## Y2TiInN (P4/mmm)
PBEsol results
stiffness matrix element C13: 72.94 GPa
stiffness matrix element C33: 231.3 GPa
stiffness matrix element C44: 75.93 GPa
max. atomic spin moment m$_{s}$: 0.555 μB
direction-averaged Drude plasma frequency: 2.890 eV
in-plane Drude plasma frequency: 2.880 eV